Ba2ZnF6 (barium zinc fluoride) (space group I4/mmm) / r2SCAN / average net Bader charge per Ba atom 1.73 e / average net Bader charge per Zn atom 1.49 e / average net Bader charge per F atom -0.82 e
K2SiS3 (space group C2/m) / r2SCAN+rVV10 / average net Bader charge per K atom 0.83 e / average net Bader charge per Si atom 2.69 e / average net Bader charge per S atom -1.45 e
ZrPd6Cu5 intermetallic (space group Cmmm) / r2SCAN / average net Bader charge per Zr atom 1.80 e / average net Bader charge per Pd atom -0.43 e / average net Bader charge per Cu atom 0.16 e
CsRuOsO6 (cesium ruthenium osmium oxide) (space group Imma) / r2SCAN / average net Bader charge per Cs atom 0.92 e / average net Bader charge per Ru atom 2.12 e / average net Bader charge per Os atom 2.67 e / average net Bader charge per O atom -0.95 e
K2SrPbBr6 (potassium strontium lead bromide) (space group P21/c) / r2SCAN+rVV10 / average net Bader charge per K atom 0.86 e / average net Bader charge per Sr atom 1.58 e / average net Bader charge per Pb atom 1.22 e / average net Bader charge per Br atom -0.75 e
Mn2WSe4 (space group P1) / r2SCAN / average net Bader charge per Mn atom 0.96 e / average net Bader charge per W atom 0.94 e / average net Bader charge per Se atom -0.71 e
C11H13N5O6 (space group P-1) / r2SCAN+rVV10 / average net Bader charge per C atom 0.27 e / average net Bader charge per H atom 0.22 e / average net Bader charge per O atom -0.58 e / average net Bader charge per N atom -0.46 e
MgPd3Ag2 intermetallic (space group Cmmm) / r2SCAN / average net Bader charge per Mg atom 1.59 e / average net Bader charge per Pd atom -0.55 e / average net Bader charge per Ag atom 0.03 e
Cs2NbI5Br (space group I4mm) / r2SCAN+rVV10 / average net Bader charge per Cs atom 0.84 e / average net Bader charge per Nb atom 1.73 e / average net Bader charge per I atom -0.57 e / average net Bader charge per Br atom -0.58 e
AcZn3N3 (actinium zinc nitride) (space group P63/m) / r2SCAN / average net Bader charge per Zn atom 0.94 e / average net Bader charge per Ac atom 2.03 e / average net Bader charge per N atom -1.62 e
Y2Pt3AuSn4 intermetallic (space group P-4m2) / r2SCAN / average net Bader charge per Y atom 1.79 e / average net Bader charge per Pt atom -1.49 e / average net Bader charge per Au atom -0.93 e / average net Bader charge per Sn atom 0.45 e
Tl2AgCuCl6 (thallium silver copper chloride) (space group I4/mmm) / r2SCAN+U+rVV10 / average net Bader charge per Tl atom 0.80 e / average net Bader charge per Ag atom 0.83 e / average net Bader charge per Cu atom 0.94 e / average net Bader charge per Cl atom -0.56 e
C22H27CoO6Ti (space group P1) / r2SCAN+rVV10 / average net Bader charge per Ti atom 1.98 e / average net Bader charge per Co atom 0.59 e / average net Bader charge per H atom 0.06 e / average net Bader charge per C atom 0.14 e / average net Bader charge per O atom -1.20 e
CaPd2As (space group Pnma) / r2SCAN / average net Bader charge per Ca atom 1.41 e / average net Bader charge per Pd atom -0.48 e / average net Bader charge per As atom -0.44 e
Cs2MnSe3 (space group Cmcm) / r2SCAN+rVV10 / average net Bader charge per Cs atom 0.79 e / average net Bader charge per Mn atom 1.11 e / average net Bader charge per Se atom -0.89 e
Tl3YCl6 (thallium yttrium chloride) (space group C2) / r2SCAN+rVV10 / average net Bader charge per Tl atom 0.75 e / average net Bader charge per Y atom 2.17 e / average net Bader charge per Cl atom -0.74 e